compound	space group	case	method	remark	result
Sc$_{6}$FeTe$_{2}$	P-62m, no. 189	-	DFT-r2SCAN	-	saturation magnetization 0.13 T; Fermi-level spin polarization -3 %
(105) Fe$_{3}$Ni$_{4}$ surface	I4/mmm, no. 139	-	DFT-r2SCAN	-	γ$_{surf}$ 2.41 J/m2
CsDyS$_{2}$	R-3m, no. 166	at 600 K	r2SCAN+rVV10	-	third- to second-order force ratio F$_{3}$/F$_{2}$ in percent at classical thermal displacements 29; % of heat-carrying phonon scattering from 4ph processes 21; percentage contribution of tunneling to thermal conductivity 5
VCrB	Pnma	-	DFT-r2SCAN	-	ΔH$_{f}$ -0.49 eV atom⁻¹
SrInB2O6	R-3	-	DFT-PBEsol	-	D(E) averaged from about 0.2 eV below to about 0.2 eV above E$_{F}$ 0.554 states/eV per atom
Sr$_{6}$Pt(CN$_{2}$)$_{2}$N$_{3}$	P2$_{1}$2$_{1}$2, no. 18	-	DFT-r2SCAN	-	C11 130 GPa; C12 49.8 GPa; C13 38.6 GPa; C22 98.5 GPa; C23 40.6 GPa; C33 96.7 GPa
MnCoTe	F-43m, no. 216	+1.5% uniaxial strain along [111]	DFT (LDA)	-	D(E) averaged from about 0.2 eV below to about 0.2 eV above E$_{F}$ 0.473 states/eV per atom; average v$_{F}$ 4.051 10⁵ m/s; spin polarization near E$_{F}$ 99.98 %; max. atomic spin moment m$_{s}$ 3.345 μB
(121) olivine-type Ca$_{2}$SnS$_{4}$ surface	-	terminated by S over 2 S, from the bulk band edges	r2SCAN+rVV10	-	surface ionization energy 6.50 eV
HfNb$_{5}$Mo$_{4}$	R-3m, no. 166	-	DFT-r2SCAN	-	ρ 9.88 g/cm3; cohesive energy of the solid 6.20 eV atom⁻¹; Fermi-level density of states 0.644 per eV per atom
CaFeV(P2O7)2	P1	-	r2SCAN+U and HSE06	-	high-frequency dielectric constant ε$_{∞}$ 2.90; ionic part of the relative permittivity 5.27; optical index n 1.70; birefringence 0.062; below-bandgap Fresnel reflectance 0.067; clamped-ion polarisability 24.3 Å³ per formula unit
Mn$_{2}$FeAl$_{3}$	P4/mmm, no. 123	-	DFT-r2SCAN	doubtful	average volume per atom 13.0 Å3/atom
Na$_{2}$CrO$_{4}$·4H$_{2}$O	P2$_{1}$/c, no. 14	-	DFT-r2SCAN	-	V$_{zz}$ at the Cr nucleus -1.19 ×10²¹ V/m²; EFG asymmetry parameter η at the Cr site 0.10; magnitude of the Cr quadrupole coupling constant 4.31 MHz; highest nuclear quadrupole resonance frequency of chromium 2.16 MHz
Fr$_{2}$MnI$_{4}$	P2$_{1}$/m, no. 11	-	r2SCAN+U+rVV10	-	total magnetic moment per atom 0.00 μB/atom
Sr4La2MgRu2O12	P4/nmm	-	DFT-HSE06	-	calculated single-spin-channel band gap 1.56 eV
CdS$_{2}$O$_{6}$F$_{2}$	P-3, no. 147	-	r2SCAN+rVV10	-	2p orbital population per F atom (occupied states) 5.4; centre of gravity of the occupied F 2p states with respect to the top of the valence band -4.80 eV
tetragonal ErPO$_{4}$	-	O-site vacancy	r2SCAN with HSE06 band edges	further charges may be stable	no-phonon line energy for electron trapping by the defect in charge state +2 5.12 eV; relaxation energy for electron capture in charge state +2 3.25 eV; average vibrational quantum for electron capture by a centre of charge +2 26 meV; lower-bound Huang-Rhys factor for capture of an electron by the defect with charge +2 124.3; classical electron capture barrier for charge state +2 0.27 eV; emission peak energy for radiative electron capture in charge state +2 1.87 eV